First-principles data

| Crystal | Space group | Method | Result |
|---|---|---|---|
| Ba1 K1 O12 Sr1 Ti4 Y1 | Imm2, No. 44 | HSE | volume of the conventional unit cell (40 atoms) 508.0 Å³ |
| Cd1 Mg2 Pt1 Sr1 | I4mm, No. 107 | PET-OMat-S (machine-learned potential) | volume of the conventional unit cell (Z = 2) 250.2 Å³; volume per atom 25.02 Å³ |
| C₇H₉NO₂S | P1, No. 1 | r2SCAN+D3(BJ) | volume of the conventional unit cell 377.5 Å³; number of formula units Z 2; volume per atom 9.436 Å³ |
| hexagonal La2O3 | P-3m1 | r²SCAN | volume of the conventional unit cell 82.15 Å³; number of atoms in the cell 5 |
| Ca1 Te1 | F4̄3m, No. 216 | PET-OMat-S (machine-learned potential) | volume of the conventional unit cell (Z = 4) 360.0 Å³ |
| Cu1 Ni2 Se6 | C2/m, No. 12 | r2SCAN+D3(BJ) | volume of the conventional unit cell 327.1 Å³; number of atoms in the cell 18; volume per atom 18.17 Å³ |
| Bi2 Cs2 In1 Na1 | Ibam, No. 72 | GGA-PBE | volume of the conventional unit cell 1037 Å³; number of atoms in the cell 24 |
| Hg1 Mg1 Se2 | P2₁/m, No. 11 | PET-MAD-S 1.6 (machine-learned potential) | volume of the conventional unit cell 198.8 Å³; number of formula units Z 2 |
| YAgAl | C2/m | r²SCAN | volume of the conventional unit cell (12 atoms) 258.4 Å³ |
| Ca1 O6 Sn1 Te1 | P312, No. 149 | r2SCAN+rVV10 | volume of the conventional unit cell 119.4 Å³; number of atoms in the cell 9 |
| cubic CaSiO₃ perovskite | Pm3̄m, No. 221 | CHGNet 0.3.0+D3(BJ) (machine-learned potential) | volume of the conventional unit cell 45.68 Å³; number of formula units Z 1 |
| YSc2In2N5 | I4/mmm | PET-OMAD-S (machine-learned potential) | volume of the conventional unit cell 248.5 Å³; number of formula units Z 2 |